Simulation summary

compound & symmetry & case & method & remark & result \\
\hline
BaAg$_{2}$GeSe$_{2}$S$_{2}$ & C2 & - & r2SCAN+rVV10 & - & 44 component of the elastic stiffness tensor in Voigt notation 21.8 GPa; 55 component of the elastic stiffness tensor in Voigt notation 21.4 GPa; 66 component of the elastic stiffness tensor in Voigt notation 18.6 GPa; 15 component of the elastic stiffness tensor in Voigt notation -11.6 GPa; 25 component of the elastic stiffness tensor in Voigt notation -9.6 GPa; 35 component of the elastic stiffness tensor in Voigt notation -12.6 GPa \\
Ca$_{2}$Ni$_{6}$SnC & R$\bar{3}$m & under biaxial strain of +2.4% in the (0001) plane, other dimensions fixed & PBEsol+DMFT & - & maximum long-time d-shell magnetic moment in the paramagnetic phase 0.072 μB; largest instantaneous d-shell magnetic moment 0.986 μB; quasiparticle mass enhancement 1.397 \\
TaRh3 on InGaAs2(110) & - & - & r2SCAN with HSE06 band edges & this method failed its lab check & electron barrier height 0.01 eV; hole barrier height 0.51 eV \\
Sr2Ag(PO4)2 & C2/m & at 300 K & DFT (r2SCAN) & - & cubic anharmonic force as a percentage of the harmonic force at classical thermal displacements 15; 100 × τ$_{4ph}$⁻¹/τ$_{total}$⁻¹ for heat-carrying modes 15; percentage of κ$_{lat}$ carried by phonon coherences 12 \\